DFT results

[MACE-MPA-0 (machine-learned potential)] SrMg2Hg2 (I4/mmm), ε_biax = +2.4% in the (100) plane, all other strains zero: E_strain = 6.080 meV per atom, direction-averaged in-plane stress σip (positive for tension) = 1.415 GPa
[r2SCAN] Cs8Hg7RhH8F48 (Cm) (remark: the magnetic order is undecided): net magnetization = 0.03 μB/atom
[r2SCAN] Co2Cu (I4/mcm): net magnetization = 1.25 μB/atom
[r2SCAN] Mg3Ag2Au (P-3m1): mean atoms-in-molecules (AIM) basin volume for Mg = 6.0 Å³, mean atoms-in-molecules (AIM) basin volume for Ag = 27.6 Å³, mean atoms-in-molecules (AIM) basin volume for Au = 33.3 Å³
[r2SCAN] Ca2SnO4 (Imma), temperature: 300 K: median free path ℓ of the phonons that carry heat = 81 nm, thermal-conductivity-weighted median phonon group velocity = 3.4 km s⁻¹, median relaxation time of heat-carrying phonons = 20 ps
[PBE0] Ga2AsSb (Aem2): computed direct band gap = 1.547 eV [experiment: GaAs0.5Sb0.5 (alloy, F-43m): band gap 0.81 eV]
[r²SCAN with HSE06's shift] a-B60N34H6 (ρ = 2.889 g/cm³) (remark: a learned potential made the glass; this method failed a lab check: refractive index): index of refraction at 633 nm = 2.714
[r²SCAN shifted to the HSE06 gap] KSbP2S6 (P21): direct absorption edge (α = 1 μm⁻¹) = 3.31 eV, computed absorption onset energy minus bandgap = 0.15 eV, direct absorption edge (α = 10 μm⁻¹) = 3.58 eV, direct absorption coefficient at 589 nm = 0.00 per μm, photovoltaic efficiency limit of a 0.5 μm film from direct optical transitions = 2.1 %